Computed values

Ba<sub>2</sub>FeSbS<sub>5</sub> (space group Pnma) by r²SCAN+rVV10 => Cv (T = 50 K) 74.7 J/(mol K), Cv (T = 100 K) 141.3 J/(mol K), Cv (T = 200 K) 192.6 J/(mol K), Cv (T = 298 K) 208.8 J/(mol K), Cv (T = 600 K) 220.5 J/(mol K), Cv (T = 1000 K) 223.2 J/(mol K)
zinc blende InP by r²SCAN+rVV10 => Cv (T = 50 K) 14.6 J/(mol K), Cv (T = 100 K) 26.6 J/(mol K), Cv (T = 200 K) 40.2 J/(mol K), Cv (T = 298 K) 45.0 J/(mol K), Cv (T = 600 K) 48.6 J/(mol K), Cv (T = 1000 K) 49.4 J/(mol K); vs observed: heat capacity = 45.4 J/(mol K) (cubic, 300 K)
ordered W<sub>0.5</sub>Mo<sub>0.5</sub>Se<sub>2</sub> (space group P-3m1) by r²SCAN+rVV10 => Cv (T = 50 K) 15.3 J/(mol K), Cv (T = 100 K) 40.5 J/(mol K), Cv (T = 200 K) 62.4 J/(mol K), Cv (T = 298 K) 68.7 J/(mol K), Cv (T = 600 K) 73.2 J/(mol K), Cv (T = 1000 K) 74.4 J/(mol K)
ordered In<sub>2.5</sub>Ga<sub>0.5</sub>S<sub>4</sub> (space group I-4) by r2SCAN meta-GGA => Cv (T = 50 K) 60.2 J/(mol K), Cv (T = 100 K) 111.3 J/(mol K), Cv (T = 200 K) 151.9 J/(mol K), Cv (T = 298 K) 163.1 J/(mol K), Cv (T = 600 K) 171.5 J/(mol K), Cv (T = 1000 K) 173.6 J/(mol K)